Formula, Space group, Functional, Width of the transparency window above the lowest plasmon [eV], Energy width of the hyperbolic regime [eV], Chroma C*, Color coordinate L*, red–green coordinate a*, b* (yellowness/blueness)
NaLi5Sn2, P4/mmm, r2SCAN, 0.50, 0.00, 52, 42, 38, -37
Cs2Au, Cmcm, r2SCAN, 0.00, 0.00, 12, 46, 6, -11